Simulation summary

Task: estimate the r2SCAN result for marcasite-type As$_2$Ru.
Answer: constant-volume heat capacity at 50 K 11.1 J/(mol K), constant-volume heat capacity at 100 K 37.8 J/(mol K), constant-volume heat capacity at 200 K 61.5 J/(mol K), constant-volume heat capacity at 298 K 68.4 J/(mol K), constant-volume heat capacity at 600 K 73.2 J/(mol K) and constant-volume heat capacity at 1000 K 74.1 J/(mol K)

Task: estimate the r2SCAN+U result for As$_2$Co$_2$CuO$_8$ in P-1.
Answer: constant-volume heat capacity at 50 K 39 J/(mol K), constant-volume heat capacity at 100 K 105 J/(mol K), constant-volume heat capacity at 200 K 190 J/(mol K), constant-volume heat capacity at 298 K 238 J/(mol K), constant-volume heat capacity at 600 K 295 J/(mol K) and constant-volume heat capacity at 1000 K 313 J/(mol K)

Q: What does r2SCAN+U+rVV10 give for Rb2LiNiCl6 in P-3m1?
A: The constant-volume heat capacity at 50 K is 96 J/(mol K), the constant-volume heat capacity at 100 K is 171 J/(mol K), the constant-volume heat capacity at 200 K is 222 J/(mol K), the constant-volume heat capacity at 298 K is 236 J/(mol K), the constant-volume heat capacity at 600 K is 246 J/(mol K) and the constant-volume heat capacity at 1000 K is 248 J/(mol K).

Task: estimate the r2SCAN+rVV10 result for MnH₂C₆O₄S in C2/c, no. 15.
Answer: constant-volume heat capacity at 50 K 34 J/(mol K), constant-volume heat capacity at 100 K 77 J/(mol K), constant-volume heat capacity at 200 K 134 J/(mol K), constant-volume heat capacity at 298 K 176 J/(mol K), constant-volume heat capacity at 600 K 259 J/(mol K) and constant-volume heat capacity at 1000 K 302 J/(mol K)

Q: What does r2SCAN give for Zn$_3$BeS$_4$ (zinc beryllium sulfide) in P-43m?
A: The constant-volume heat capacity at 50 K is 36.8 J/(mol K), the constant-volume heat capacity at 100 K is 86.4 J/(mol K), the constant-volume heat capacity at 200 K is 148.0 J/(mol K), the constant-volume heat capacity at 298 K is 172.0 J/(mol K), the constant-volume heat capacity at 600 K is 192.0 J/(mol K) and the constant-volume heat capacity at 1000 K is 196.8 J/(mol K).

Experiment gives AlCNb2 (P63/mmc) a heat capacity of 86 J/(mol K) (ceramic, 298 K).
Task: estimate the r2SCAN result for AlCNb$_2$ MAX phase in P6$_3$/mmc.
Answer: constant-volume heat capacity at 50 K 9.6 J/(mol K), constant-volume heat capacity at 100 K 36.4 J/(mol K), constant-volume heat capacity at 200 K 66.4 J/(mol K), constant-volume heat capacity at 298 K 80.4 J/(mol K), constant-volume heat capacity at 600 K 94.0 J/(mol K) and constant-volume heat capacity at 1000 K 97.6 J/(mol K)

Task: estimate the r2SCAN+rVV10 result for CsPdTe in C2/m.
Answer: constant-volume heat capacity at 50 K 46.8 J/(mol K), constant-volume heat capacity at 100 K 63.3 J/(mol K), constant-volume heat capacity at 200 K 71.4 J/(mol K), constant-volume heat capacity at 298 K 73.2 J/(mol K), constant-volume heat capacity at 600 K 74.4 J/(mol K) and constant-volume heat capacity at 1000 K 74.7 J/(mol K)

Task: estimate the r2SCAN result for gamma-Cu$_2$O$_7$V$_2$.
Answer: constant-volume heat capacity at 50 K 35 J/(mol K), constant-volume heat capacity at 100 K 90 J/(mol K), constant-volume heat capacity at 200 K 164 J/(mol K), constant-volume heat capacity at 298 K 202 J/(mol K), constant-volume heat capacity at 600 K 250 J/(mol K) and constant-volume heat capacity at 1000 K 264 J/(mol K)

Task: estimate the r2SCAN result for HfSSi in P4/nmm.
Answer: constant-volume heat capacity at 50 K 10.8 J/(mol K), constant-volume heat capacity at 100 K 32.1 J/(mol K), constant-volume heat capacity at 200 K 57.0 J/(mol K), constant-volume heat capacity at 298 K 65.7 J/(mol K), constant-volume heat capacity at 600 K 72.3 J/(mol K) and constant-volume heat capacity at 1000 K 73.8 J/(mol K)

As measured, Ba2O8Si3 (P21/c) has a heat capacity of 53.68 cal/(mol K) (298 K).
Q: What does r2SCAN give for Ba$_2$O$_8$Si$_3$ in P2$_1$/c?
A: The constant-volume heat capacity at 50 K is 52 J/(mol K), the constant-volume heat capacity at 100 K is 105 J/(mol K), the constant-volume heat capacity at 200 K is 177 J/(mol K), the constant-volume heat capacity at 298 K is 220 J/(mol K), the constant-volume heat capacity at 600 K is 283 J/(mol K) and the constant-volume heat capacity at 1000 K is 308 J/(mol K).

Q: What does r2SCAN give for AgC$_2$N$_2$Na in C2/c?
A: The constant-volume heat capacity at 50 K is 37.2 J/(mol K), the constant-volume heat capacity at 100 K is 70.8 J/(mol K), the constant-volume heat capacity at 200 K is 107.4 J/(mol K), the constant-volume heat capacity at 298 K is 120.0 J/(mol K), the constant-volume heat capacity at 600 K is 132.0 J/(mol K) and the constant-volume heat capacity at 1000 K is 139.2 J/(mol K).

In experiments on NbO2 (I41/a), the heat capacity is 13.74 cal/(mol K) (298 K).
Q: What does r2SCAN give for NbO$_2$ (niobium oxide) in P2$_1$/c?
A: The constant-volume heat capacity at 50 K is 5.7 J/(mol K), the constant-volume heat capacity at 100 K is 21.0 J/(mol K), the constant-volume heat capacity at 200 K is 44.7 J/(mol K), the constant-volume heat capacity at 298 K is 57.0 J/(mol K), the constant-volume heat capacity at 600 K is 69.3 J/(mol K) and the constant-volume heat capacity at 1000 K is 72.6 J/(mol K).

Task: estimate the r2SCAN+rVV10 result for spinel Y2CdS4 in Fd-3m.
Answer: constant-volume heat capacity at 50 K 44.1 J/(mol K), constant-volume heat capacity at 100 K 98.7 J/(mol K), constant-volume heat capacity at 200 K 147.0 J/(mol K), constant-volume heat capacity at 298 K 161.0 J/(mol K), constant-volume heat capacity at 600 K 170.8 J/(mol K) and constant-volume heat capacity at 1000 K 173.6 J/(mol K)

Q: What does r2SCAN give for BNa$_2$O$_3$Rb in Pmmn?
A: The constant-volume heat capacity at 50 K is 30.1 J/(mol K), the constant-volume heat capacity at 100 K is 72.1 J/(mol K), the constant-volume heat capacity at 200 K is 112.7 J/(mol K), the constant-volume heat capacity at 298 K is 130.9 J/(mol K), the constant-volume heat capacity at 600 K is 156.8 J/(mol K) and the constant-volume heat capacity at 1000 K is 167.3 J/(mol K).

Q: What does r2SCAN+rVV10 give for ordered Mg$_{0.75}$Cd$_{0.25}$Te in P-43m?
A: The constant-volume heat capacity at 50 K is 20.6 J/(mol K), the constant-volume heat capacity at 100 K is 34.2 J/(mol K), the constant-volume heat capacity at 200 K is 44.4 J/(mol K), the constant-volume heat capacity at 298 K is 47.2 J/(mol K), the constant-volume heat capacity at 600 K is 49.2 J/(mol K) and the constant-volume heat capacity at 1000 K is 49.6 J/(mol K).

Q: What does r2SCAN+U give for BiMnO3 in Pnma?
A: The constant-volume heat capacity at 50 K is 22.5 J/(mol K), the constant-volume heat capacity at 100 K is 49.5 J/(mol K), the constant-volume heat capacity at 200 K is 87.0 J/(mol K), the constant-volume heat capacity at 298 K is 104.0 J/(mol K), the constant-volume heat capacity at 600 K is 119.0 J/(mol K) and the constant-volume heat capacity at 1000 K is 122.5 J/(mol K).